crystal	symmetry	theory	result
hexagonal Ca5Ir19P12 (calcium iridium phosphide)	P-62m, no. 189	r2SCAN	states at the Fermi level per eV per atom of its element (Ca 3d) 0.25; states at the Fermi level per eV per atom of its element (Ir 5d) 0.40; states at the Fermi level per eV per atom of its element (P 3p) 0.17
CaPd8Zn4	I4/mmm	r2SCAN	states at the Fermi level per eV per atom of its element (Ca 3d) 0.21; states at the Fermi level per eV per atom of its element (Pd 4d) 0.23; states at the Fermi level per eV per atom of its element (Zn 3d) 0.007
Li3MnSb4O12	P1	r2SCAN+U	states at the Fermi level per eV per atom of its element (Mn 3d) 0.012; states at the Fermi level per eV per atom of its element (Sb 5s) 0.13; states at the Fermi level per eV per atom of its element (Sb 5p) 0.021; states at the Fermi level per eV per atom of its element (O 2p) 0.046
tetragonal La-Sc-Ag compound La5Sc4Ag4	I4/m, no. 87	r2SCAN	states at the Fermi level per eV per atom of its element (La 5d) 0.91; states at the Fermi level per eV per atom of its element (La 4f) 0.093; states at the Fermi level per eV per atom of its element (Sc 3d) 0.87; states at the Fermi level per eV per atom of its element (Ag 4d) 0.046
MnRuSi2	Pmma	r2SCAN	states at the Fermi level per eV per atom of its element (Mn 3d) 1.01; states at the Fermi level per eV per atom of its element (Ru 4d) 0.23; states at the Fermi level per eV per atom of its element (Si 3p) 0.10
orthorhombic Ni-Cu compound NiCu3	Pnma, no. 62	r2SCAN	states at the Fermi level per eV per atom of its element (Ni 3d) 0.99; states at the Fermi level per eV per atom of its element (Cu 3d) 0.11
AgZn2GaAl	P21/m	r2SCAN	states at the Fermi level per eV per atom of its element (Ag 4d) 0.052; states at the Fermi level per eV per atom of its element (Zn 3d) 0.007; states at the Fermi level per eV per atom of its element (Ga 4s) 0.054; states at the Fermi level per eV per atom of its element (Ga 4p) 0.38; states at the Fermi level per eV per atom of its element (Al 3p) 0.27
Y2Si	Pnma	r2SCAN	states at the Fermi level per eV per atom of its element (Y 4d) 0.46; states at the Fermi level per eV per atom of its element (Si 3p) 0.089
tetragonal Mg-Pt-Ga compound Mg3Pt12Ga	P4/mmm, no. 123	r2SCAN	states at the Fermi level per eV per atom of its element (Pt 5d) 0.87; states at the Fermi level per eV per atom of its element (Ga 4s) 0.15; states at the Fermi level per eV per atom of its element (Ga 4p) 0.13
orthorhombic Zr5Al2Te2 (zirconium aluminum telluride)	Cmce, no. 64	r2SCAN	states at the Fermi level per eV per atom of its element (Zr 4d) 0.65; states at the Fermi level per eV per atom of its element (Al 3p) 0.072; states at the Fermi level per eV per atom of its element (Te 5s) 0.005; states at the Fermi level per eV per atom of its element (Te 5p) 0.082
Sr2AgAu3Al4	P-4m2	r2SCAN	states at the Fermi level per eV per atom of its element (Sr 4d) 0.58; states at the Fermi level per eV per atom of its element (Ag 4d) 0.067; states at the Fermi level per eV per atom of its element (Au 5d) 0.092; states at the Fermi level per eV per atom of its element (Al 3p) 0.58
orthorhombic La-Pd-Al compound La2Pd4Al3	Cmce, no. 64	r2SCAN	states at the Fermi level per eV per atom of its element (La 5d) 0.91; states at the Fermi level per eV per atom of its element (La 4f) 0.095; states at the Fermi level per eV per atom of its element (Pd 4d) 0.28; states at the Fermi level per eV per atom of its element (Al 3p) 0.60
tetragonal Y-Al compound YAl11	I41/amd, no. 141	r2SCAN	states at the Fermi level per eV per atom of its element (Y 4d) 0.65; states at the Fermi level per eV per atom of its element (Al 3p) 0.25
Li4GaRhO6	C2	r2SCAN	states at the Fermi level per eV per atom of its element (Ga 4s) 0.017; states at the Fermi level per eV per atom of its element (Ga 4p) 0.018; states at the Fermi level per eV per atom of its element (Rh 4d) 1.40; states at the Fermi level per eV per atom of its element (O 2p) 0.21
monoclinic Zr2FeP (zirconium iron phosphide)	P21/m, no. 11	r2SCAN	states at the Fermi level per eV per atom of its element (Zr 4d) 0.59; states at the Fermi level per eV per atom of its element (Fe 3d) 0.61; states at the Fermi level per eV per atom of its element (P 3p) 0.084
tetragonal Zr-Ta-Nb compound ZrTa4Nb5	P4/mmm, no. 123	r2SCAN	states at the Fermi level per eV per atom of its element (Zr 4d) 1.33; states at the Fermi level per eV per atom of its element (Ta 5d) 1.07; states at the Fermi level per eV per atom of its element (Nb 4d) 1.25